K (space group Im-3m) by RPBE → volume of the conventional unit cell (2 atoms) 135.2 Å³
NaAlV3O8 (space group Cm) by r2SCAN+U → volume of the conventional unit cell (Z = 2) 277.7 Å³, volume per atom 10.68 Å³
WBSe (space group R-3m) by r2SCAN+rVV10 → volume of the conventional unit cell (hexagonal axes, Z = 6) 258.1 Å³
ZrNiSn half-Heusler by OFR2 → volume of the conventional unit cell 225.8 Å³, number of atoms in the cell 12